Within MACE-MPA-0 (machine-learned potential), dyscrasite (Ag3Sb) in Pmm2 is found to have a unit cell volume of 80.94 Å³ and a number of atoms in the cell of 4.
trigonal Al3BN3P in P3m1 was studied in DFT-r2SCAN, where its unit cell volume equals 87.23 Å³ and its number of formula units Z equals 1.
Within PET-OMat-S (machine-learned potential), trigonal Co6Mn in P-3m1 is found to have a unit-cell volume of 149.2 Å³ and a number of atoms in the cell of 14.
orthorhombic ScTiPt2 in Pmm2 was studied in DFT-r2SCAN, where its unit-cell volume equals 206.6 Å³ and its number of formula units Z equals 3.